With r2SCAN+rVV10, we obtain for amorphous ZrHfAlOx (Zr:Hf:Al = 83:10:7) (remark: a learned potential made the glass) a dens. of 5.70 g/cm^3.
With r2SCAN+rVV10, we obtain for barium zinc bismuth antimonide (Ba2ZnBiSb) [Cmc2_1] a number of electrons in occupied 6p states per Bi atom of 4.8, a DOS-weighted average of E − E_VBM over occupied Bi 6p states of -1.54 eV, a number of electrons in occupied 5s states per Sb atom of 1.8, a DOS-weighted average of E − E_VBM over occupied Sb 5s states of -8.57 eV, a number of electrons in occupied 5p states per Sb atom of 4.8 and a DOS-weighted average of E − E_VBM over occupied Sb 5p states of -1.57 eV.
Calculations on the (01-12) face of cesium thallium chloride (Cs3Tl2Cl9) [R-3c] (outermost layer half a plane of Cl, subsurface Cs, from the bulk band edges) with hybrid DFT (HSE06) yield a valence band maximum below the vacuum level of 8.04 eV.
Calculations on Hg2Cd4S5Se [P3m1] with DFT (r2SCAN) yield a hole effective mass (harmonic mean over directions) of 0.192 m₀.
With r2SCAN+rVV10 with HSE06 band edges, we obtain for a Si monovacancy in SiSe2 [I-42d] (remark: further charges may be stable) a no. of unpaired electrons for defect charge 0 of 0.00, a no. of unpaired electrons for defect charge -1 of 1, a no. of unpaired electrons for defect charge -2 of 0.00, a no. of unpaired electrons for defect charge -3 of 1 and a no. of unpaired electrons for defect charge -4 of 0.00.
Calculations on TiFeRhGa intermetallic [F-43m] with DFT (r2SCAN) yield a vibrational free energy at 50 K of 39 meV/atom, a vibrational free energy at 100 K of 37 meV/atom, a vibrational free energy at 200 K of 25 meV/atom, a vibrational free energy at 298 K of 2 meV/atom, a vibrational free energy at 600 K of -110 meV/atom and a vibrational free energy at 1000 K of -318 meV/atom.
Calculations on the (001) surface of Y6P2Se3S [C2/m] (ending in Y over Se, Y and P) with DFT (r2SCAN) yield a work function φ of 3.21 eV.
With DFT (r2SCAN), we obtain for Hf2Ni intermetallic [I4/mcm] an imaginary part of the interband dielectric function at 0.5 eV of 136, an imaginary part of the interband dielectric function at 0.75 eV of 92, an imaginary part of the interband dielectric function at 1 eV of 62, an imaginary part of the interband dielectric function at 1.25 eV of 43, an imaginary part of the interband dielectric function at 1.5 eV of 32 and an imaginary part of the interband dielectric function at 2 eV of 20.
With DFT (r2SCAN), we obtain for KCuZn12 [Fm-3c] an E_form of -0.11 eV atom⁻¹.
Calculations on Ru2PtNi intermetallic [Cmmm] (+0.8% biaxial strain parallel to (100)) with vdW-DF3-opt2 yield a density of states within about 0.2 eV of the Fermi energy of 1.522 states/eV per atom, a Fermi velocity averaged over the Fermi surface of 3.495 10⁵ m/s, an E(ε) − E(0) of 2.216 meV/atom and an average in-plane normal stress (+ tensile, − compressive) of 3.424 GPa.
With r2SCAN, Reuss's bound at 300 K, we obtain for platinum hafnium oxide (PtHfO4) [P2/m] a Reuss bulk modulus KR at 300 K (r2SCAN) of 220.3 GPa.
Calculations on Zr8Pt2AgAu intermetallic [I4/mmm] (-1.6% biaxial strain parallel to (100)) with DFT (PBEsol) yield a lowest Γ-point phonon frequency excluding acoustic modes (imaginary reported as negative) of 30.05 1/cm.
Calculations on Rb2TlMg2Br7 [I4/mmm] with r2SCAN+rVV10 shifted to the HSE06 gap yield an E_onset (direct absorption, α = 1/μm) of 5.04 eV, a computed offset of the absorption onset above the band gap of 0.48 eV, an E_onset (direct absorption, α = 10/μm) of 5.41 eV, a direct contribution to the absorption coefficient at 589 nm of 0.00 per μm and an ideal solar cell efficiency for a 0.5 μm thick absorber with direct absorption only of 0.0 %.
With r2SCAN+rVV10 and r2SCAN, we obtain for spinel CdDy2S4 a vibrational frequency with the highest IR intensity of 187 1/cm, an IR intensity of the most intense mode of 1988 km/mol, a sum of infrared (IR) band intensities of 3060 km/mol and a max. polar LO freq. of 327 1/cm.
Calculations on cubic Cu3TaSe4(100)/orthorhombic Bi2TeO6(010) with r2SCAN+rVV10 yield a minimum distance across the interface d_min of 2.04 Å.
With DFT (r2SCAN), we obtain for Fe4CuZn5 [P4/mmm] an avg. Bader vol. (Fe) of 12.4 Å3, an avg. Bader vol. (Cu) of 12.4 Å3 and an avg. Bader vol. (Zn) of 12.6 Å3.
Calculations on indium gallium aluminum phosphide (InGa3Al3P7) [R3m] with DFT (r2SCAN) yield a me* of 0.39 m₀.
Calculations on AlB4P5 [R3m] with TM yield an atomic volume of 12.9 Å^3/atom.
With r2SCAN+rVV10, we obtain for C8H7IO [Cc] a principal component of the electric field gradient at the oxygen site of -17.5 ×10²¹ V/m², a quadrupole asymmetry parameter for oxygen of 0.23, a size of the O NMR quadrupolar coupling CQ of 10.9 MHz, a position of the highest-frequency peak in the oxygen NQR spectrum of 3.22 MHz, a principal component of the electric field gradient at the iodine site of 111 ×10²¹ V/m² and a quadrupole asymmetry parameter for iodine of 0.12.
Calculations on LaCo2GeB [I4mm] with hybrid DFT (HSE06) yield a computed bandgap of 0.00 eV.
Calculations on Sr2MgAg16 intermetallic [R3m] with DFT (r2SCAN) yield a plasma frequency of 5.29 eV, a √⟨v_F²⟩ of 8.36 ×10⁵ m/s, a figure of merit ρ0λ of 15.6 ×10⁻¹⁶ Ω m², a minimum plasma frequency of 5.00 eV, a largest principal plasma frequency of 5.84 eV and a ρλ product along the best axis of 13.8 ×10⁻¹⁶ Ω m².
Calculations on lanthanum manganese oxide (LaMnO4) [P2_1/c] with hybrid DFT (HSE06) yield a high-frequency dielectric constant of 4.35, a refractive index of 2.09, a birefringence of 0.170, a below-gap reflectance of 0.124 and an electronic polarizability volume of 10.3 Å³ per formula unit.
Calculations on platinum telluride (PtTe) [R-3m] with r2SCANh yield a Debye temperature of 176 K.
With r2SCAN+rVV10, we obtain for C20H16ClNO [P-1] a H–N nearest-neighbor distance of 1.01 Å, a C–H nearest-neighbor distance of 1.08 Å, a C–O nearest-neighbor distance of 1.22 Å, a C–N nearest-neighbor distance of 1.37 Å, a dNN(C–C) of 1.38 Å and a C–Cl nearest-neighbor distance of 1.74 Å.
Calculations on copper antimonide (Cu11Sb3) [Amm2] with DFT (r2SCAN) yield a bulk elastic modulus of 119 GPa.
With r2SCAN+rVV10, we obtain for rubidium aluminum antimonide (Rb2Al2Sb3) [C2/m] a 3p-projected local density of states at the Fermi level per eV per aluminum atom of 0.15, a 5s-projected local density of states at the Fermi level per eV per antimony atom of 0.031 and a 5p-projected local density of states at the Fermi level per eV per antimony atom of 0.21.
Calculations on LaYV2O8 [I-4m2] with DFT (r2SCAN) yield a bulk elastic modulus of 126 GPa.
With r2SCAN+rVV10 with HSE06 band edges, we obtain for tetragonal TbPO4(100) contacted by cubic Cu(111) (remark: this method failed a lab check: a barrier's change between two metals on one substrate; 4f levels left out) an electron Schottky barrier of 3.48 eV and a hole Schottky barrier of 4.43 eV.
Calculations on L10 AlMn with r2SCAN+DMFT at 600 K with a fixed double counting yield a percentage of magnetic-ion-derived states at the poorer edge of the DMFT gap Eg, reported as 0 if Eg is zero or set by a wide band of 0.00 % and an average long-lived magnetic moment of the Mn atoms from DMFT of 2.35 μ_B.
Calculations on gold tin phosphide (Au3SnP7) [P2_1/m] with HSE06+SOC yield an intrinsic conductivity per unit relaxation time (σ/τ) along the best-conducting principal axis at T = 300 K of 0.00040 ×10¹⁸ per Ω m s, an intrinsic conductivity per unit relaxation time (σ/τ) along the best-conducting principal axis at T = 600 K of 0.099 ×10¹⁸ per Ω m s, an intrinsic conductivity per unit relaxation time (σ/τ) along the best-conducting principal axis at T = 900 K of 0.77 ×10¹⁸ per Ω m s, an undoped electrical conductivity normalised by relaxation time τ (second principal axis, 300 K) of 0.00039 ×10¹⁸ per Ω m s, an undoped electrical conductivity normalised by relaxation time τ (second principal axis, 600 K) of 0.094 ×10¹⁸ per Ω m s and an undoped electrical conductivity normalised by relaxation time τ (second principal axis, 900 K) of 0.70 ×10¹⁸ per Ω m s.
Calculations on ordered CuGa0.5Al0.5Se0.5S1.5 [P1] with DFT (PBEsol) (remark: doubtful) yield an average ε∞ of 8.249 and a static refractive index n(0) averaged over directions of 2.872.
Calculations on K3Sb4O13B [P-1] with DFT (r2SCAN) yield a principal component of the electric field gradient at the boron site of 2.54 ×10²¹ V/m², a quadrupole asymmetry parameter for boron of 0.02, a size of the B NMR quadrupolar coupling CQ of 2.50 MHz and a position of the highest-frequency peak in the boron NQR spectrum of 1.25 MHz.